Calculated properties

- rock salt lead telluride [Fm3̄m]: PBEsol unit cell volume 266.5 Å³, number of atoms in the cell 8
- ordered CdGa₄Sb₄Te₀.₅S₀.₅ [Pm]: HSE06 unit cell volume (20 atoms) 582.2 Å³
- Ru2PdAl3 [Cmmm]: LDA unit cell volume 157.5 Å³, number of atoms in the cell 12
- SrScCuTe₃ [Cmcm]: HSE06 conventional cell volume (24 atoms) 670.6 Å³
- Zr8Ge7MoO32 [I-4]: r2SCAN unit cell volume (96 atoms) 1015 Å³
- RbAcTiO4 [P4/nmm]: r2SCAN cell volume V 215.6 Å³, number of formula units Z 2
- fluorite-type nickel disilicide: r2SCAN conventional cell volume 155.9 Å³, number of formula units Z 4, volume per atom 12.99 Å³
- CoSb3 [Im-3]: r²SCAN-L unit cell volume (Z = 8) 756.2 Å³
- W₂₆Ge [Im3̄m]: r2SCAN unit-cell volume 856.4 Å³, number of formula units Z 2, volume per atom 15.86 Å³
- zinc blende magnesium oxide: PET-OMAD-S (machine-learned potential) cell volume 96.08 Å³, number of formula units Z 4, volume per atom 12.01 Å³
- Ca3Al2Si3O12 [Ia-3d]: SCAN unit cell volume 1650 Å³, number of formula units Z 8
- NbMnCoGa [F4̄3m]: r2SCAN unit cell volume (16 atoms) 205.6 Å³, volume per atom 12.85 Å³